DFT-r2SCAN gives pyrochlore bismuth iridate a volume of the unit cell (Z = 8) of 1104 Å³.
DFT-r2SCAN predicts that Ni2Al in P-62m has a conventional cell volume of 102.2 Å³ and a number of formula units Z of 3.
optB88-vdW predicts that Si3GeS6Se2 in P1 has a volume of the unit cell of 302.5 Å³, a number of formula units Z of 1 and a volume per atom of 25.21 Å³.
DFT-r2SCAN predicts that Y4CdAuZn2 in Pmm2 has a unit cell volume (Z = 1) of 188.5 Å³.
r2SCAN+rVV10 predicts that ZrSiTe in P4/nmm has a unit cell volume (6 atoms) of 134.0 Å³.
r2SCAN+rVV10 gives CsTlRuCl6 in P312 a volume of the unit cell (9 atoms) of 291.5 Å³ and a volume per atom of 32.39 Å³.
LAK predicts that antiperovskite Cr3GaN in Pm-3m (remark: doubtful: a missing or small moment may come from starting with too little spin, or none) has a unit cell volume (5 atoms) of 56.79 Å³.
DFT-PBE predicts that Li2SO4 in I-42d has a unit cell volume (Z = 4) of 307.2 Å³.
DFT-r2SCAN gives Tl5Gd3O12 in R-3 a unit-cell volume (hexagonal axes) of 1832 Å³ and a number of formula units Z of 6.
DFT-r2SCAN gives Ni3In2Au in P6/mmm a cell volume V of 99.62 Å³ and a number of formula units Z of 1.
DFT-r2SCAN predicts that KTcTlH9 in P3m1 has a unit cell volume (Z = 1) of 146.3 Å³.
DFT-PBEsol gives Al4AsN3 in P-43m a volume of the conventional unit cell (8 atoms) of 104.0 Å³.
MACE-MPA-0 (machine-learned potential) gives RuAg2CuO4 in P2/m a volume of the conventional unit cell of 104.7 Å³, a number of atoms in the cell of 8 and a volume per atom of 13.08 Å³.
SevenNet-l3i5 (machine-learned potential) predicts that La4Ti2N4TeS3 in Amm2 has a unit cell volume of 541.6 Å³ and a number of formula units Z of 2.
PET-MAD-S 1.6 (machine-learned potential) predicts that double perovskite barium magnesium tungstate has a cell volume V (Z = 4) of 532.8 Å³.
DFT-r2SCAN predicts that LuB3 in Pmma has a unit cell volume (32 atoms) of 320.3 Å³.
DFT-r2SCAN predicts that La2InAl3 in Fmmm has a conventional cell volume of 1280 Å³ and a number of formula units Z of 8.
DFT-r2SCAN gives Ti3Al5 in Cmmm a volume of the unit cell of 253.6 Å³ and a number of formula units Z of 2.
mBEEF gives NbTiMn4 in F-43m (remark: doubtful) a conventional cell volume of 318.9 Å³ and a number of atoms in the cell of 24.
DFT-PBEsol gives L12-ordered Fe3Pd a volume of the conventional unit cell (4 atoms) of 49.29 Å³.
PBEsol+D3(BJ) predicts that CsCaBr2Cl in Cmmm has a conventional cell volume (20 atoms) of 629.2 Å³.
MACE-MPA-0 (machine-learned potential) predicts that hexagonal dinickel phosphide has a cell volume V of 99.88 Å³, a number of atoms in the cell of 9 and a volume per atom of 11.10 Å³.
MACE-MPA-0 (machine-learned potential) gives VInO3 in P63/mmc a unit cell volume of 127.5 Å³, a number of atoms in the cell of 10 and a volume per atom of 12.75 Å³.
optB88-vdW gives RbKCaSnO4 in P2/m a unit-cell volume (Z = 1) of 124.7 Å³.